With r2SCAN meta-GGA, we obtain for Y₆BS₅ (#12) a convex hull distance ΔE_hull of 0.0 meV/atom, a cohesive energy (E_coh) of 5.86 eV per atom, an electronic density of states at the Fermi level N(EF) of 0.32 per eV per atom, an unenhanced Sommerfeld coefficient γ of 9.1 mJ/(mol K²) and a ρ_calc of 4.63 g/cm^3.